formula; symmetry; method; result
Ca3 N7 P3; No. 13; r²SCAN; unit cell volume (26 atoms) 321.1 Å³
Au4 Ga3; No. 139; r²SCAN; unit cell volume (Z = 2) 243.0 Å³
Ti4GeSi7; P4mm; rev-vdW-DF2; "unit cell volume 174.3 Å³; number of formula units Z 1"
cadmium polonide; No. 58; r²SCAN; unit cell volume (Z = 4) 301.2 Å³
LiInI; C2/m; r²SCAN; "unit cell volume (24 atoms) 719.3 Å³; volume per atom 29.97 Å³"
indium monosulfide; No. 58; r²SCAN; unit cell volume (8 atoms) 198.8 Å³
Bi5 Ga2 Ge3; No. 6; r2SCAN+rVV10; "unit cell volume 2437 Å³; number of formula units Z 8; volume per atom 30.46 Å³"
Na2FeCl4; Cmmm; r2SCAN+rVV10; "unit cell volume 324.2 Å³; number of formula units Z 2"
Ga1 In3 N4; No. 8; GGA-PBEsol; "unit cell volume 230.5 Å³; number of formula units Z 2"
Be1 F6 Si1; No. 148; r²SCAN; "unit cell volume (hexagonal axes) 219.6 Å³; number of formula units Z 3; volume per atom 9.150 Å³"
ditellurium bromide; No. 65; rev-vdW-DF2; "unit cell volume 492.7 Å³; number of atoms in the cell 12"
Al2 As3 Ga1; No. 156; DFT-LDA; "unit cell volume 133.7 Å³; number of formula units Z 1; volume per atom 22.29 Å³"
Co1 Ir2 Ru2; No. 160; GGA-PBEsol; "unit cell volume (hexagonal axes) 197.2 Å³; number of atoms in the cell 15"
Hf2 In1 Mo1; No. 123; GGA-PBEsol; "unit cell volume 77.79 Å³; number of atoms in the cell 4"
copper aluminium diselenide; No. 84; r2SCAN+D3(BJ); unit cell volume (8 atoms) 198.8 Å³
B1 F4 H3 Zn2; No. 8; HSE06+D3; unit cell volume (Z = 2) 236.4 Å³
H12CrP4Cl2I; C2/m; GGA-PBEsol; unit cell volume (40 atoms) 709.9 Å³
Al3 Au1 Hf4; No. 25; r²SCAN; unit cell volume (8 atoms) 152.2 Å³
As1 In4 P1 Sb2; No. 160; GGA-PBE; "unit cell volume (hexagonal axes) 783.6 Å³; number of atoms in the cell 24"
Cu1 Ni2; No. 71; EAM (force field); "unit cell volume 67.16 Å³; number of formula units Z 2"
Fe3 Ni3 O8; No. 12; r²SCAN; "unit cell volume 280.6 Å³; number of atoms in the cell 28; volume per atom 10.02 Å³"
iridium; -; r²SCAN; "unit cell volume 57.17 Å³; number of atoms in the cell 4"
Lu1 Na1 Te2; No. 166; AM05; unit cell volume (hexagonal axes, Z = 3) 360.2 Å³
La2 P3 Pd4; No. 119; vdW-DF3-opt2; unit cell volume (18 atoms) 338.2 Å³